Within r²SCAN, orthorhombic IrSrSi2 (#63) is found to have a C11 of 158 GPa, a C12 of 65.5 GPa, a C13 of 67.7 GPa, a C22 of 207 GPa, a C23 of 98.8 GPa and a C33 of 144 GPa.
Within r2SCAN+rVV10, triclinic C10H22O2Sn (#2) is found to have a C11 of 25.6 GPa, a C12 of 2.4 GPa, a C13 of 5.8 GPa, a C22 of 15.0 GPa, a C23 of 7.4 GPa and a C33 of 21.5 GPa.
Within r²SCAN, NbCoRuZn (F-43m) is found to have a C11 of 279 GPa, a C12 of 162 GPa and a C44 of 108 GPa.
Within r²SCAN, Cu5Al (Cmmm) is found to have a C11 of 183 GPa, a C12 of 139 GPa, a C13 of 141 GPa, a C22 of 184 GPa, a C23 of 141 GPa and a C33 of 183 GPa.
orthorhombic InSc2Te4 (#63) was studied in r2SCAN+rVV10, where its C11 equals 95.5 GPa, its C12 equals 30.5 GPa, its C13 equals 20.4 GPa, its C22 equals 85.2 GPa, its C23 equals 32.4 GPa and its C33 equals 86.6 GPa.
orthorhombic Sc4GeP2 (#63) was studied in r²SCAN, where its C44 equals 46.5 GPa, its C55 equals 52.0 GPa and its C66 equals 71.2 GPa.
Within r²SCAN, monoclinic ordered CaHf0.5Zr0.5O3 (#14) is found to have a C44 of 99.3 GPa, a C55 of 87.7 GPa, a C66 of 103 GPa, a C15 of -0.2 GPa, a C25 of 0.7 GPa and a C35 of -0.6 GPa.
Within r2SCAN+rVV10, tetragonal ordered Mg0.4Cd0.6Te0.2S0.8 (#119) is found to have a C11 of 87.9 GPa, a C12 of 37.3 GPa, a C13 of 50.5 GPa, a C33 of 61.3 GPa, a C44 of 22.3 GPa and a C66 of 11.8 GPa.